{"compound": "Ti8NbVCo2", "space_group": "I4/mmm", "method": "GGA-PBEsol", "volume of the unit cell (24 atoms) [Å³]": 356.8, "volume per atom [Å³]": 14.86}
{"compound": "Cu2Ga2SeS3", "space_group": "C2", "method": "HSE", "volume of the unit cell [Å³]": 315.2, "number of formula units Z": 2}